DFT results

At the r2SCAN+SOC level, C$_2$H$_6$O$_6$S$_2$Zn (space group Cc) shows a spin-splitting energy ΔE (VB) of 1 meV and a CB spin splitting of 0.00 meV.
According to DFT-LDA, Ti2Mo2S5Te3 (space group P3m1) has an electronic density of states near the Fermi level (within about 0.4 eV) of 0.485 states/eV per atom.
At the DD-RSH-CAM level, a Br vacancy (V$_{Br}$) in β-ZrNBr shows a (+/0) donor level above the valence band of 2.80 eV and a (+/0) donor level below the conduction band of 0.10 eV.
According to HSE06 hybrid DFT, V$_2$S$_3$ (space group R-3c) has a mean atomic volume of 15.0 A^3/atom.
At the HSE06 hybrid DFT level, Mg(NO$_3$)$_2$·2H$_2$O(100) surface (space group P2$_1$/c) (top layer O, then H, from the bulk band edges) shows a surface electron affinity of 2.88 eV.
According to r2SCAN meta-GGA, LaCmAu$_2$ (space group Pmn2$_1$) has a density of 12.29 g/cm3, a decomposition energy (negative if stable) of 8 meV atom⁻¹, a cohesive energy of the solid of 4.49 eV/atom and a density of states at the Fermi energy of 0.63 per eV per atom.
According to HSE06 hybrid DFT, Rh$_4$Ir$_2$Pt$_3$ (space group C2/m) has a calculated band gap of 0.00 eV.
At the r2SCAN meta-GGA level, Hf$_4$Zn$_3$Ga (space group Pmmm) shows a formation energy per atom of -0.27 eV/atom.